When Al2InP2Sb (Cm, monoclinic) is calculated with GGA-PBEsol, the lowest optical phonon frequency at Γ (imaginary shown as negative) is 64.16 cm⁻¹.

We ran HSE on MoSmO4 (C2/c, monoclinic) (remark: 4f levels left out) and found that its calculated Eg (direct) is 1.38 eV.

When RhFeSr2O6 (R-3, rhombohedral) is calculated with r²SCAN+U, the electric field gradient Vzz at Rh is 0.27 ×10²¹ V/m², the η of the EFG at Rh is 0.00, the electric field gradient Vzz at O is 9.51 ×10²¹ V/m², the η of the EFG at O is 0.05, the magnitude of CQ(O) is 5.89 MHz and the highest O NQR frequency is 1.77 MHz.

We ran HSE on HfLiRbF6 (P312, trigonal) (cell parameters taken from RbLiTiF6) and found that its calculated Eg is 9.70 eV.

We ran r²SCAN+rVV10 on HfSc2MnSe6 (R3, rhombohedral) and found that its crystal density is 5.61 g/cm3, its energy above the lowest-energy combination of other phases is 63 meV per atom and its cohesive energy of the solid is 5.05 eV atom⁻¹.

When a Ba interstitial (Ba_i) in orthorhombic perovskite TiBaO3 is calculated with r²SCAN with HSE06 band edges (remark: By its imaginary polar vibration the perfect crystal would distort at 0 K, and these numbers are for the undistorted form), the zero-phonon transition energy for hole capture by the q = +1 defect is 3.44 eV, the avg. phonon energy (h⁺ capture at q = +1) is 60 meV, the PL band maximum ħω_max for radiative capture of a VBM hole in charge state +1 is 2.85 eV and the PL band width W(300 K) for hole capture by the +1 state is 0.49 eV.

When GaSrBa2 (P4/mmm, tetragonal) is calculated with r²SCAN, the K0 is 15 GPa.

When a N vacancy (V_N) in C2H4K2N2O5 (P2_1/c, monoclinic) (Wyckoff 4e, x = 0.26, y = 0.51, z = 0.52) is calculated with r²SCAN+rVV10 with HSE06 band edges, the no. of unpaired electrons for defect charge +1 is 0.00, the no. of unpaired electrons for defect charge 0 is 1 and the no. of unpaired electrons for defect charge -1 is 0.00.

When Mg4KAs3 (P4/mmm, tetragonal) is calculated with r²SCAN (remark: without LO-TO splitting), the maximum zone-center phonon frequency (no LO-TO splitting) is 319 cm⁻¹.

When IrCuO4 (Cmmm, orthorhombic) is calculated with r²SCAN, the second-order elastic constant C44 is 96.2 GPa, the second-order elastic constant C55 is 80.1 GPa and the second-order elastic constant C66 is 36.4 GPa.

When Ti3PtS8 (R-3m, rhombohedral) is calculated with r²SCAN with spin–orbit coupling (remark: The undoped crystal's own electrons and holes change the coefficient by 10 μV/K or more up to 10¹⁹ per cm³ at 600 K and up to 10²⁰ at 900 K, and the second set's often at heavier doping and lower temperature too. Those values hang on the gap, and on giving electrons and holes the same relaxation time. r2SCAN usually makes a gap too narrow. HSE06 gives these bands a gap of 0.74 eV), the equilibrium electron-hole pair density of the undoped crystal at room temperature is 8.2e+16 per cm³, the equilibrium electron-hole pair density of the undoped crystal at 600 K is 5.1e+18 per cm³ and the equilibrium electron-hole pair density of the undoped crystal at 900 K is 3.3e+19 per cm³.

When SrCaMgSbP (Cmc21) is calculated with r²SCAN+rVV10 (remark: without LO-TO splitting), the maximum zone-center phonon frequency (no LO-TO splitting) is 312 cm⁻¹.

We ran r²SCAN on Au2PdBa5O (Cmc2_1, orthorhombic) and found that its N_5d(EF) of Ba in states/(eV·Ba atom) is 0.48, its N_4d(EF) of Pd in states/(eV·Pd atom) is 0.038, its N_5d(EF) of Au in states/(eV·Au atom) is 0.019 and its N_2p(EF) of O in states/(eV·O atom) is 0.042.

When In2CaS4 (I422, tetragonal) is calculated with GGA-PBEsol, the formation energy from the elements is -0.96 eV atom⁻¹.

We ran HSE06+D3 on CdTeSe2 (P2_1, monoclinic) (spin-restricted) and found that its average volume per atom is 30.1 Å³ per atom.

When MnLi2PoO6 (Pnn2, orthorhombic) is calculated with r²SCAN, the me* is 2.30 mₑ.